Computed values

With PBEsol+DMFT at 600 K with J = 0.4 eV and a fixed double counting, paramagnetic, we obtain for MnCo3Ga4 [P4/mmm, No. 123] (j: 0.4, double counting: fixed, bands: pbesol, kelvin: 600) a charge gap of the paramagnetic DMFT solution of 0.0 eV, a DMFT mass enhancement of 2.17, a Sommerfeld coefficient γ per formula unit from DMFT of 47.1 mJ/(mol K²), a maximum single-axis long-lived local moment of the paramagnetic phase from DMFT of 1.38 μB and a maximum root-mean-square z component of the instantaneous local moment in DMFT of 2.19 μB.
Calculations on hexagonal InGaO3 [P63/mmc] (-0.8% biaxial strain in the (11-20) plane) with DFT (r2SCAN) yield a wavenumber of the lowest-lying optical phonon at the Brillouin zone centre (negative if imaginary) of 58.87 1/cm, an orientation-averaged phonon thermal conductivity at room temperature of 25.29 W/m·K, a 300 K lattice thermal conductivity (LTC) transverse to the c axis of 25.98 W/m·K, a c-axis lattice thermal conductivity at room temperature of 23.92 W/m·K and an average lattice thermal conductivity of the isotopically pure crystal at room temperature of 25.41 W/m·K.